Calculated properties

At the PET-MAD-S 1.6 (machine-learned potential) level, C2 Ta1 Ti1 in R3m shows a volume of the conventional unit cell (hexagonal axes) of 162.8 Å³, a number of atoms in the cell of 12 and a volume per atom of 13.57 Å³.

According to DFT-HSE06, Na2 O6 Sb1 Ta1 in R-3 has a volume of the unit cell (hexagonal axes) of 348.3 Å³ and a number of formula units Z of 3.